Simulation summary

Calculations on CsInNpSe3 (space group P2_1/m) with r2SCAN+rVV10 yield a magnetic moment per formula unit of 3.62 μB.
With GGA-PBE, we obtain for manganese nickel nitride (Mn3NiN) (space group Pm-3m) (remark: other calculations of this phase find no net moment) a magnetic moment per formula unit of 7.33 μB.